Computed values

[r2SCAN+D3(BJ)] C₆F₄I₂ in P2₁/c, +2% equibiaxial strain in (001), other strain components zero: electron effective mass = 0.79 m0
[r2SCAN] Ag₂ZnF₅ in Cmcm: Curie–Weiss temperature = 122 K